{"formula": "TiZnGaAl", "sg": "Pmmm, #47", "xc": "DFT (r2SCAN)", "plasma frequency [eV]": 5.22, "root-mean-square Fermi velocity [×10⁵ m/s]": 7.46, "electrical resistivity times electron MFP [×10⁻¹⁶ Ω m²]": 14.4, "minimum unscreened plasma frequency [eV]": 5.11, "largest principal value of ωp [eV]": 5.39, "resistivity scaling figure of merit ρλ for the best axis [×10⁻¹⁶ Ω m²]": 13.9}
{"formula": "Sr4Au3Al", "sg": "Pmm2, #25", "xc": "DFT (r2SCAN)", "plasma frequency [eV]": 3.22, "root-mean-square Fermi velocity [×10⁵ m/s]": 4.07, "electrical resistivity times electron MFP [×10⁻¹⁶ Ω m²]": 21.6, "minimum unscreened plasma frequency [eV]": 2.30, "largest principal value of ωp [eV]": 3.85, "resistivity scaling figure of merit ρλ for the best axis [×10⁻¹⁶ Ω m²]": 16.2}
{"formula": "Sr2AlSn", "sg": "P2_1/m, #11", "xc": "DFT (r2SCAN)", "plasma frequency [eV]": 2.12, "root-mean-square Fermi velocity [×10⁵ m/s]": 3.48, "electrical resistivity times electron MFP [×10⁻¹⁶ Ω m²]": 40.9, "minimum unscreened plasma frequency [eV]": 1.27, "largest principal value of ωp [eV]": 2.70, "resistivity scaling figure of merit ρλ for the best axis [×10⁻¹⁶ Ω m²]": 27.1}
{"formula": "Pd2Tl", "sg": "Pnma, #62", "xc": "DFT (r2SCAN)", "plasma frequency [eV]": 4.74, "root-mean-square Fermi velocity [×10⁵ m/s]": 6.01, "electrical resistivity times electron MFP [×10⁻¹⁶ Ω m²]": 14.8, "minimum unscreened plasma frequency [eV]": 2.94, "largest principal value of ωp [eV]": 6.08, "resistivity scaling figure of merit ρλ for the best axis [×10⁻¹⁶ Ω m²]": 11.0}
{"formula": "EuYbSn", "sg": "P6_3/mmc, #194", "xc": "DFT (r2SCAN)", "plasma frequency [eV]": 1.36, "root-mean-square Fermi velocity [×10⁵ m/s]": 1.58, "electrical resistivity times electron MFP [×10⁻¹⁶ Ω m²]": 57.1, "minimum unscreened plasma frequency [eV]": 1.29, "largest principal value of ωp [eV]": 1.48, "resistivity scaling figure of merit ρλ for the best axis [×10⁻¹⁶ Ω m²]": 48.5}
{"formula": "La2ScPd4Al3", "sg": "P-4m2, #115", "xc": "DFT (r2SCAN)", "plasma frequency [eV]": 3.52, "root-mean-square Fermi velocity [×10⁵ m/s]": 3.86, "electrical resistivity times electron MFP [×10⁻¹⁶ Ω m²]": 16.1, "minimum unscreened plasma frequency [eV]": 2.05, "largest principal value of ωp [eV]": 4.06, "resistivity scaling figure of merit ρλ for the best axis [×10⁻¹⁶ Ω m²]": 12.1}
{"formula": "VRhPt2", "sg": "Amm2, #38", "xc": "DFT (r2SCAN)", "plasma frequency [eV]": 3.12, "root-mean-square Fermi velocity [×10⁵ m/s]": 2.63, "electrical resistivity times electron MFP [×10⁻¹⁶ Ω m²]": 15.0, "minimum unscreened plasma frequency [eV]": 2.59, "largest principal value of ωp [eV]": 3.41, "resistivity scaling figure of merit ρλ for the best axis [×10⁻¹⁶ Ω m²]": 13.1}
{"formula": "Y3Zr3CuTe2", "sg": "P-62m, #189", "xc": "DFT (r2SCAN)", "plasma frequency [eV]": 2.27, "root-mean-square Fermi velocity [×10⁵ m/s]": 2.54, "electrical resistivity times electron MFP [×10⁻¹⁶ Ω m²]": 25.7, "minimum unscreened plasma frequency [eV]": 1.66, "largest principal value of ωp [eV]": 3.15, "resistivity scaling figure of merit ρλ for the best axis [×10⁻¹⁶ Ω m²]": 13.4}
{"formula": "Nb5Ru6Pd", "sg": "Immm", "xc": "DFT (r2SCAN)", "plasma frequency [eV]": 2.47, "root-mean-square Fermi velocity [×10⁵ m/s]": 2.17, "electrical resistivity times electron MFP [×10⁻¹⁶ Ω m²]": 20.2, "minimum unscreened plasma frequency [eV]": 2.30, "largest principal value of ωp [eV]": 2.76, "resistivity scaling figure of merit ρλ for the best axis [×10⁻¹⁶ Ω m²]": 17.2}
{"formula": "MgTaCoRu", "sg": "F-43m, #216", "xc": "DFT (r2SCAN)", "plasma frequency [eV]": 2.27, "root-mean-square Fermi velocity [×10⁵ m/s]": 4.03, "electrical resistivity times electron MFP [×10⁻¹⁶ Ω m²]": 40.8}
{"formula": "NiPd5Se", "sg": "P4/mmm, #123", "xc": "DFT (r2SCAN)", "plasma frequency [eV]": 2.81, "root-mean-square Fermi velocity [×10⁵ m/s]": 3.40, "electrical resistivity times electron MFP [×10⁻¹⁶ Ω m²]": 24.6, "minimum unscreened plasma frequency [eV]": 2.51, "largest principal value of ωp [eV]": 3.32, "resistivity scaling figure of merit ρλ for the best axis [×10⁻¹⁶ Ω m²]": 20.5}
{"formula": "Mg3Au4In", "sg": "P4/mmm", "xc": "DFT (r2SCAN)", "plasma frequency [eV]": 7.69, "root-mean-square Fermi velocity [×10⁵ m/s]": 12.9, "electrical resistivity times electron MFP [×10⁻¹⁶ Ω m²]": 11.0, "minimum unscreened plasma frequency [eV]": 7.64, "largest principal value of ωp [eV]": 7.72, "resistivity scaling figure of merit ρλ for the best axis [×10⁻¹⁶ Ω m²]": 10.9}
{"formula": "Mg2Au4GaSn", "sg": "R-3m, #166", "xc": "DFT (r2SCAN)", "plasma frequency [eV]": 6.20, "root-mean-square Fermi velocity [×10⁵ m/s]": 10.1, "electrical resistivity times electron MFP [×10⁻¹⁶ Ω m²]": 13.6, "minimum unscreened plasma frequency [eV]": 6.15, "largest principal value of ωp [eV]": 6.23, "resistivity scaling figure of merit ρλ for the best axis [×10⁻¹⁶ Ω m²]": 13.5}
{"formula": "Mg3Ga2Sn", "sg": "P4/mmm", "xc": "DFT (r2SCAN)", "plasma frequency [eV]": 9.50, "root-mean-square Fermi velocity [×10⁵ m/s]": 14.0, "electrical resistivity times electron MFP [×10⁻¹⁶ Ω m²]": 7.95, "minimum unscreened plasma frequency [eV]": 8.23, "largest principal value of ωp [eV]": 10.08, "resistivity scaling figure of merit ρλ for the best axis [×10⁻¹⁶ Ω m²]": 7.32}
{"formula": "Zr2MoNi", "sg": "P4/mmm, #123", "xc": "DFT (r2SCAN)", "plasma frequency [eV]": 4.46, "root-mean-square Fermi velocity [×10⁵ m/s]": 4.04, "electrical resistivity times electron MFP [×10⁻¹⁶ Ω m²]": 10.9, "minimum unscreened plasma frequency [eV]": 4.23, "largest principal value of ωp [eV]": 4.58, "resistivity scaling figure of merit ρλ for the best axis [×10⁻¹⁶ Ω m²]": 9.72}
{"formula": "Ba2MgGa3Ge4", "sg": "P-4m2, #115", "xc": "DFT (r2SCAN)", "plasma frequency [eV]": 4.76, "root-mean-square Fermi velocity [×10⁵ m/s]": 8.77, "electrical resistivity times electron MFP [×10⁻¹⁶ Ω m²]": 21.2, "minimum unscreened plasma frequency [eV]": 1.02, "largest principal value of ωp [eV]": 5.79, "resistivity scaling figure of merit ρλ for the best axis [×10⁻¹⁶ Ω m²]": 14.6}
{"formula": "MgPtCuAu", "sg": "Pmmm, #47", "xc": "DFT (r2SCAN)", "plasma frequency [eV]": 5.71, "root-mean-square Fermi velocity [×10⁵ m/s]": 9.91, "electrical resistivity times electron MFP [×10⁻¹⁶ Ω m²]": 15.8, "minimum unscreened plasma frequency [eV]": 4.78, "largest principal value of ωp [eV]": 6.13, "resistivity scaling figure of merit ρλ for the best axis [×10⁻¹⁶ Ω m²]": 13.3}
{"formula": "SrNi4In", "sg": "F-43m, #216", "xc": "DFT (r2SCAN)", "plasma frequency [eV]": 3.12, "root-mean-square Fermi velocity [×10⁵ m/s]": 3.39, "electrical resistivity times electron MFP [×10⁻¹⁶ Ω m²]": 17.9, "transport spin polarisation [%]": -22}
{"formula": "CaLa2Rh2", "sg": "P4/mbm, #127", "xc": "DFT (r2SCAN)", "plasma frequency [eV]": 2.22, "root-mean-square Fermi velocity [×10⁵ m/s]": 3.09, "electrical resistivity times electron MFP [×10⁻¹⁶ Ω m²]": 34.9, "minimum unscreened plasma frequency [eV]": 2.14, "largest principal value of ωp [eV]": 2.38, "resistivity scaling figure of merit ρλ for the best axis [×10⁻¹⁶ Ω m²]": 27.6}
{"formula": "Hf4IrAu", "sg": "P4/mmm, #123", "xc": "DFT (r2SCAN)", "plasma frequency [eV]": 3.69, "root-mean-square Fermi velocity [×10⁵ m/s]": 4.43, "electrical resistivity times electron MFP [×10⁻¹⁶ Ω m²]": 17.3, "minimum unscreened plasma frequency [eV]": 2.52, "largest principal value of ωp [eV]": 4.16, "resistivity scaling figure of merit ρλ for the best axis [×10⁻¹⁶ Ω m²]": 13.6}
{"formula": "TiIrCuGa", "sg": "F-43m", "xc": "DFT (r2SCAN)", "plasma frequency [eV]": 4.07, "root-mean-square Fermi velocity [×10⁵ m/s]": 3.33, "electrical resistivity times electron MFP [×10⁻¹⁶ Ω m²]": 10.5}
{"formula": "Ca3Cu7Ga2", "sg": "R-3m, #166", "xc": "DFT (r2SCAN)", "plasma frequency [eV]": 3.78, "root-mean-square Fermi velocity [×10⁵ m/s]": 4.73, "electrical resistivity times electron MFP [×10⁻¹⁶ Ω m²]": 18.3, "minimum unscreened plasma frequency [eV]": 3.74, "largest principal value of ωp [eV]": 3.85, "resistivity scaling figure of merit ρλ for the best axis [×10⁻¹⁶ Ω m²]": 17.5}
{"formula": "Ca2ZrPt4Ga3", "sg": "P-4m2, #115", "xc": "DFT (r2SCAN)", "plasma frequency [eV]": 2.80, "root-mean-square Fermi velocity [×10⁵ m/s]": 3.43, "electrical resistivity times electron MFP [×10⁻¹⁶ Ω m²]": 22.9, "minimum unscreened plasma frequency [eV]": 1.82, "largest principal value of ωp [eV]": 3.18, "resistivity scaling figure of merit ρλ for the best axis [×10⁻¹⁶ Ω m²]": 17.5}
{"formula": "ZrMn6Fe6", "sg": "Cm, #8", "xc": "DFT (r2SCAN)", "plasma frequency [eV]": 2.52, "root-mean-square Fermi velocity [×10⁵ m/s]": 2.53, "electrical resistivity times electron MFP [×10⁻¹⁶ Ω m²]": 22.0, "minimum unscreened plasma frequency [eV]": 2.35, "largest principal value of ωp [eV]": 2.70, "resistivity scaling figure of merit ρλ for the best axis [×10⁻¹⁶ Ω m²]": 19.9}